Compound, Symmetry, Case, Theory, Remark, Result
C6H2O2Br4, "P2_1/c, #14", -, r2SCAN+rVV10, -, principal component of the electric field gradient at the hydrogen site 3.66 ×10²¹ V/m²; asymmetry parameter of the electric field gradient at H 0.15; magnitude of e²qQ/h at the H site 0.253 MHz; highest H NQR frequency 0.199 MHz; principal component of the electric field gradient at the oxygen site 15.8 ×10²¹ V/m²; asymmetry parameter of the electric field gradient at O 0.81
Li4BiSc3S8, "R-3m, #166", -, r2SCAN, -, mean net atomic charge of Li from Bader analysis 0.91 e; mean net atomic charge of Bi from Bader analysis 1.41 e; mean net atomic charge of Sc from Bader analysis 1.88 e; mean net atomic charge of S from Bader analysis -1.34 e
Hf3GeO8, "I-42m, #121", "fluorine replacing oxygen (FO), 8i site at (0.2, 0.2, 0.16), under the growth conditions most favorable for the defect", r2SCAN with HSE06 band edges, further charges may be stable, formation energy for EF in the middle of the band gap 0.30 eV
MnFe14Ga, "Cmmm, #65", -, r2SCAN, -, volumetric mass density 7.87 g/cm3